CdIn2SSe3 (P1) | r²SCAN | cell volume (7 atoms) 200.2 Å³
Ge5Si (I-4m2) | GGA-PBE | cell volume (Z = 2) 279.6 Å³
AsGe2SbTe5 (P3m1) | rev-vdW-DF2 | cell volume (Z = 1) 259.6 Å³ | volume per atom 28.84 Å³
TaS (I41md) | optB86b-vdW | cell volume 122.8 Å³ | number of atoms in the cell 8
Cd2Se3Zn (Cm) | GGA-PBEsol | cell volume (Z = 2) 313.7 Å³ | volume per atom 26.14 Å³
AsGa2In2P3 (Pm) | r2SCAN+rVV10 | cell volume 186.9 Å³ | number of formula units Z 1
TaMoB2 (Amm2) | LDA | cell volume (8 atoms) 83.21 Å³
D03 Fe3Ge | r²SCAN | cell volume 190.2 Å³ | number of formula units Z 4
AgAu2Cu2In (I4mm) | r²SCAN | cell volume 208.2 Å³ | number of formula units Z 2
Ge4MoW (Cmmm) | GGA-PBEsol | cell volume 178.5 Å³ | number of formula units Z 2
AuSnCo6In4 (P3m1) | r²SCAN | cell volume (12 atoms) 197.1 Å³ | volume per atom 16.42 Å³
K2NpO12W3 (R-3m) | r2SCAN+U | cell volume (hexagonal axes) 887.8 Å³ | number of formula units Z 3 | volume per atom 16.44 Å³